r2SCAN+U predicts that MoCdLi2F8 (C2/m) has a formation energy of -2.80 eV/atom.
r²SCAN gives AlF3 (Im-3) a formation energy of -3.87 eV/atom. When AlF3 (hexagonal, R-3c) is measured, the formation enthalpy is -1510.4 kJ/mol, or -3.9136 eV/atom (298 K).
GGA-PBEsol gives WRu2Ge (P4/mmm) a formation energy of -0.13 eV/atom.
r²SCAN predicts that W4Fe2Ge (I4/mmm) (no spin) has a formation energy of 0.31 eV/atom.